DFT results

Cs4CdNi3F12 (space group R-3m)
functional: r2SCAN+U
mean-field estimate of the ordering temperature: 17 K
paramagnetic Curie temperature θp: 8.9 K
magnon bandwidth: 8.7 meV
maximum magnon velocity: 0.74 km/s

K3LiOs2O9 (space group P63/mmc, No. 194)
functional: r²SCAN
mean-field estimate of the ordering temperature: 501 K
paramagnetic Curie temperature θp: 501 K
magnon bandwidth: 552 meV

C16H8O10V2 (space group I4122)
functional: r2SCAN+rVV10
mean-field estimate of the ordering temperature: 107 K
paramagnetic Curie temperature θp: -107 K
magnon bandwidth: 28 meV
maximum magnon velocity: 13 km/s

Ti2Ni (space group Fd-3m)
functional: r²SCAN
mean-field estimate of the ordering temperature: 10 K
paramagnetic Curie temperature θp: 10 K
magnon bandwidth: 39 meV

Ti2AuZn (space group Pmmm, No. 47)
functional: r²SCAN
mean-field estimate of the ordering temperature: 378 K
paramagnetic Curie temperature θp: 299 K
magnon bandwidth: 428 meV
magnon velocity (minimum): 13 km/s

MgFeTiO4 (space group P41, No. 76)
functional: r2SCAN+U
mean-field estimate of the ordering temperature: 42 K
paramagnetic Curie temperature θp: 42 K

Sc3PtZn (space group Cmcm)
functional: r²SCAN
mean-field estimate of the ordering temperature: 442 K
paramagnetic Curie temperature θp: 419 K
magnon bandwidth: 683 meV

Li2MoO3 (space group C2/m)
functional: r²SCAN
mean-field estimate of the ordering temperature: 1080 K
paramagnetic Curie temperature θp: -1260 K
magnon bandwidth: 380 meV
maximum magnon velocity: 150 km/s
magnon velocity (minimum): 17 km/s